tetragonal Cs2TaNiAs2 in P-4m2, No. 115 by r2SCAN+rVV10 → exfoliation energy 18.8 meV/Å²
pyrite-type CuTe2, neutral vacant Te site, μ_Te at the Te-rich limit by DFT (r2SCAN) → formation energy 0.6 eV
YAgOTe in P4/nmm, electrons by r2SCAN + SOC → highest power factor over relaxation time (300 K) 28 ×10¹⁰ W/(m K² s), highest power factor over relaxation time (600 K) 70 ×10¹⁰ W/(m K² s), highest power factor over relaxation time (900 K) 96 ×10¹⁰ W/(m K² s)
Os4Al13 in C2/m, (001) surface, ending in half a plane of Al over Al and Al by DFT (r2SCAN) → outer atoms move out from slab middle (Al) -0.07 Å
hexagonal V2GaSn in P-6m2, No. 187 by DFT (r2SCAN) → largest atomic moment 1.73 μB, magnetisation 0.09 T, size of the spin polarisation at Fermi level 20 %, lead of parallel spins over the best other order -100 meV per magnetic atom
monoclinic TiSnO4 in Cm, No. 8, vacant Ti site, 2a site at x = 0, y = 0, z = 0, growth conditions giving the lowest defect formation energy by r2SCAN with HSE06 band edges → formation energy with Fermi level in mid gap 5.13 eV
YGaGe in P63/mmc by hybrid DFT (HSE06) → formation energy -0.7 eV per atom
hexagonal Li3As in P63/mmc, No. 194, evaluated at temperature T = 300 K by DFT (r2SCAN) → frequency below which heat is carried (50%) 72 cm-1, frequency below which heat is carried (90%) 154 cm-1
rhombohedral YNi2Ge in R-3m, No. 166 by DFT (PBEsol) → formation energy -0.6 eV per atom
Hf2TiS6 in C2/m, (20-1) surface, ending in 3 S over Hf2Ti, from the bulk band edges by hybrid DFT (HSE06) → surface electron affinity 5.4 eV
monoclinic C13H14O5 in P21, No. 4 by r2SCAN+rVV10 → elastic constant (C46) -3.6 GPa
Co2IrSb6 in P-31m by DFT (r2SCAN) → bulk modulus 105 GPa
trigonal RhPd2In6 in P-3m1, No. 164 by DFT (r2SCAN) → unscreened plasma energy of free electrons 7.33 eV, least unscreened plasma energy over polarisations 7.14 eV, lowest plasmon 12.44 eV, plasmonic quality −ε1/ε2 at 633 nm 1.1, sunlight absorbed by an opaque piece 25 %, daylight through a 10 nm film 39 %
tetragonal Mg3Au4Al in I4/mmm, No. 139 by SG4 → formation energy -0.5 eV per atom
Y8GeSe3S3 in R-3m by DFT (r2SCAN) → field gradient Vzz (S) -1.13 ×10²¹ V/m², field gradient's asymmetry (S) 0.49, quadrupole coupling size (S) 1.90 MHz, highest NQR line (S) 0.990 MHz
Cu2BeSiSe4 in I-42m by r2SCAN + SOC → valence spin splitting 0.00 meV, conduction spin splitting 0.00 meV, conduction spin splitting coefficient α 0.09 eV Å